First-principles data

C1 O3 Tb4 (P2/c, #13) was studied in r²SCAN (remark: 4f moments left out), where its magnetic moment equals 0.00 Bohr magnetons per atom.
Be2 Li1 Na1 Sb2 (P3̄m1, #164) was studied in HSE06, where its lowest Γ-point phonon frequency excluding acoustic modes (imaginary reported as negative) equals 56.49 1/cm.
Within r2SCAN+rVV10, Ge1 Hg1 Se1 (001) (P2₁/m, #11) (outermost layer GeSe, subsurface GeSe) is found to have a workfunction of 4.26 eV.
CuNb4C2S4 (P3m1) was studied in r2SCAN+rVV10, where its Drude plasma energy ħΩ_p equals 3.43 eV, its rms Fermi velocity ⟨v_F²⟩^(1/2) equals 4.94 ×10⁵ m/s, its figure of merit ρ0λ equals 21.4 ×10⁻¹⁶ Ω m², its minimum plasma energy ħω_p equals 0.73 eV, its largest principal value of ωp equals 4.17 eV and its resistivity–mean free path product along the best axis equals 14.5 ×10⁻¹⁶ Ω m².
Within r2SCAN+rVV10 with HSE06 band edges, Sn_In in As3 In4 P1 (P4̄3m, #215) is found to have a trap level Et − Ev (+1/0) of 0.65 eV and a trap depth Ec − Et (+1/0) of 0.00 eV.
C₁₀H₈Cl₃N₃OS (P1̄, #2) was studied in r2SCAN+rVV10, where its elastic stiffness constant C45 equals -4.5 GPa, its elastic stiffness constant C46 equals -0.7 GPa and its elastic stiffness constant C56 equals 0.6 GPa.
Within r²SCAN, Ca3 Ga3 N5 (P1̄, #2) is found to have an energy above the ground-state hull of 35 meV per atom, a crystal binding energy relative to isolated atoms of 4.36 eV/atom and a crystallographic density Dx of 4.37 g/cc.
Within r²SCAN, TiFeCo2 (P4/mmm) is found to have a magnetic polarization J of 1.34 T and a Fermi-level spin polarization of 38 %.